Simulation summary

DFT (r2SCAN) predicts that MgZn3 (#221) has a ΔH_f of -0.04 eV/atom. DFT (r2SCAN) gives Cu4Se5S (#59) a ΔH_f of -0.11 eV/atom. optB88-vdW gives Pt2NiCu5 (#160) (remark: doubtful: it includes the strain energy of another functional's geometry) a ΔH_f of -0.02 eV/atom. DFT (r2SCAN) gives Gd3AgSiS7 (P63) a ΔH_f of -1.70 eV/atom. r2SCAN+U predicts that Ni3Cr10O18 (#147) has a ΔH_f of -2.10 eV/atom. DFT (r2SCAN) gives Y6PdAs2Se3 (C2/m) a ΔH_f of -1.78 eV/atom. DFT (PBEsol) gives WNi3Pt3Cu5 (Cm) a ΔH_f of -0.10 eV/atom. DFT (r2SCAN) predicts that BaPdAg2 (#63) has a ΔH_f of -0.31 eV/atom. r2SCAN+rVV10 gives C12H18BrN4O3Re (#2) a ΔH_f of -0.29 eV/atom. r2SCAN+rVV10 gives chalcopyrite MgSiAs2 a ΔH_f of -0.41 eV/atom. DFT (r2SCAN) predicts that Ni5Si (Cmmm) (spins ferromagnetic) has a ΔH_f of -0.27 eV/atom. DFT (r2SCAN) gives Li2AcPO (#63) a ΔH_f of -1.87 eV/atom. DFT (r2SCAN) predicts that MnGe3S2Te2 (#166) has a ΔH_f of -0.23 eV/atom. DFT (r2SCAN) predicts that α-UO3 (#164) has a ΔH_f of -3.17 eV/atom. Measurements on UO3 (phase not stated) find a formation enthalpy of -294 kcal/mol (298 K). r2SCANh gives L12 Pd3Sn a ΔH_f of -0.56 eV/atom. r2SCAN+rVV10 predicts that TiCu3P2 (C2/m) has a ΔH_f of -0.48 eV/atom.